Simulation summary

orthorhombic Al<sub>4</sub>GaAg<sub>5</sub>Ba<sub>2</sub> (Amm2)
functional: r2SCAN
ΔH<sub>f</sub>: -0.32 eV per atom

orthorhombic ordered AlSnSe<sub>1.5</sub>S<sub>0.5</sub> (Fmm2)
functional: PBEsol
ΔH<sub>f</sub>: -0.62 eV per atom

trigonal AlHgRbF<sub>6</sub> (P312)
functional: r2SCAN
ΔH<sub>f</sub>: -2.94 eV per atom

tetragonal Al<sub>3</sub>Ba<sub>2</sub>Li<sub>3</sub>K<sub>2</sub>As<sub>6</sub> (P-4m2)
functional: r2SCAN+rVV10
ΔH<sub>f</sub>: -0.94 eV per atom

monoclinic InYN<sub>2</sub> (C2/m)
functional: PBEsol
ΔH<sub>f</sub>: -0.87 eV per atom

monoclinic TaAgLi<sub>2</sub>SeS<sub>3</sub> (Cc)
functional: TM
remark: doubtful: it includes the strain energy of another functional's geometry
ΔH<sub>f</sub>: -0.75 eV per atom

monoclinic Os<sub>2</sub>La<sub>3</sub>O<sub>10</sub> (C2/m)
functional: r2SCAN
ΔH<sub>f</sub>: -2.54 eV per atom

tetragonal PtIrW<sub>2</sub> (P4/mmm)
functional: SOGGA
ΔH<sub>f</sub>: -0.27 eV per atom

FeGe2 (P42/mnm)
functional: HSE06
remark: doubtful: it includes the strain energy of another functional's geometry
ΔH<sub>f</sub>: 0.34 eV per atom

tetragonal ZnRh<sub>4</sub>Mg<sub>2</sub>Si (P4/mmm)
functional: WC
remark: doubtful: it includes the strain energy of another functional's geometry
ΔH<sub>f</sub>: -0.63 eV per atom

Cs2CuNbTe4 (C2)
functional: r2SCAN
ΔH<sub>f</sub>: -0.85 eV per atom

trigonal RhBa<sub>2</sub> (P-3m1)
functional: r2SCAN
ΔH<sub>f</sub>: -0.18 eV per atom

PbCdSTe (Cm)
functional: PBEsol
ΔH<sub>f</sub>: -0.39 eV per atom

monoclinic WAuCuTe<sub>4</sub> (P2<sub>1</sub>/m)
functional: r2SCAN
ΔH<sub>f</sub>: 0.01 eV per atom

tetragonal AuPt<sub>3</sub>Sr<sub>2</sub>As<sub>4</sub> (P-4m2)
functional: r2SCAN
ΔH<sub>f</sub>: -0.79 eV per atom

K2EuSiSe5 (P21/c)
functional: revPBE+D3
ΔH<sub>f</sub>: -1.14 eV per atom

tetragonal GaPd<sub>2</sub>SrSi (P4/nmm)
functional: SevenNet-0 (machine-learned potential)
ΔH<sub>f</sub>: -0.78 eV per atom

C12H8AgN5Te3 (C2)
functional: HSE06+D3(BJ)
remark: doubtful: it includes the strain energy of another functional's geometry
ΔH<sub>f</sub>: 0.21 eV per atom

rhombohedral K<sub>2</sub>O (R-3m)
functional: rev-vdW-DF2
ΔH<sub>f</sub>: -1.14 eV per atom
measured: K2O (anti-fluorite, Fm-3m): formation enthalpy = -86.4 kcal/mol (298 K)

tetragonal In<sub>4</sub>Au<sub>3</sub>K (P4/mmm)
functional: r2SCAN
ΔH<sub>f</sub>: -0.33 eV per atom

orthorhombic CrScO<sub>4</sub> (C222<sub>1</sub>)
functional: r2SCAN+U
ΔH<sub>f</sub>: -2.62 eV per atom

orthorhombic LaSiP<sub>3</sub> (Pna2<sub>1</sub>)
functional: r2SCAN
ΔH<sub>f</sub>: -0.87 eV per atom

K2Zn2Be2Si3O11 (Imma)
functional: r2SCAN
ΔH<sub>f</sub>: -2.65 eV per atom

tetragonal Pd<sub>2</sub>Mg<sub>4</sub>Y (P4<sub>2</sub>/mnm)
functional: r2SCAN
ΔH<sub>f</sub>: -0.49 eV per atom